First-principles data

Formula	Symmetry	Functional	Remark	Result
ZrAu2Zn	Fm-3m	r2SCAN	-	Re ε$_{r}$ at 633 nm wavelength 0.35; ε$_{2}$ at 633 nm 14
Au1 Cu3 Pd2	P4/mmm	r2SCAN	elastically unstable	D$_{calc}$ 12.2 g/cc